First-principles data

## Sc4Ge3 (space group I-43d), temperature: 300, mass of: Ge, mass: 45.0
Boltzmann equation in the hybrid HSE06, with Ge's mass set to 45 results
remark: without scattering by electrons; metallic, and in good metals electrons carry most of the heat; the lattice part leaves out scattering by electrons, so may be too high
κph,b (300 K, HSE06 BTE, modified mass for one atomic species): 6.85 W/m-K
HSE06 phonon thermal conductivity in the c direction at 300 K from the Boltzmann transport equation with the mass of one atomic species changed: 6.85 W/m-K